DFT results

Compound & Symmetry & System & Theory & Displacement d$_{max}$ of the most displaced host atom [angstrom] \\
\hline
trigonal SnPt$_{2}$S$_{6}$ & P$\bar{3}$m1, No. 164 & neutral platinum interstitial, 36 atoms per supercell & PBE+D3(BJ) & 0.486 \\
scheelite-type ZrGeO$_{4}$ & - & neutral oxygen vacancy, 24 atoms per supercell & GGA-PBEsol & 0.346 \\
triclinic BiSb$_{3}$S$_{3}$Te$_{3}$ & P1, No. 1 & neutral lithium interstitial, 30 atoms per supercell & PBE+D3(BJ) & 0.379 \\
YGaAl4N6 & Cm & neutral N interstitial, 36-atom cell & GGA-PBEsol & 0.631 \\
monoclinic ordered In$_{0.2}$Ga$_{0.8}$Sb & Cm, No. 8 & neutral hydrogen interstitial, 30 atoms per supercell & GGA-PBEsol & 0.556 \\
rhombohedral ordered Cd$_{0.5}$Hg$_{0.5}$S$_{0.5}$Se$_{0.5}$ & R3m, No. 160 & neutral cadmium interstitial, 28 atoms per supercell & GGA-PBEsol & 1.190 \\
rhombohedral Li$_{2}$IrReO$_{6}$ & R3, No. 146 & neutral oxygen interstitial, 40 atoms per supercell & GGA-PBEsol & 0.678 \\